{"compound": "Sr2Hf3O8", "space_group": "C2/m", "system": "Hf vacancy, site 4h at 0 0.26 0.5", "method": "r²SCAN with HSE06 band edges", "N_unpaired (q = -4)": 0.00}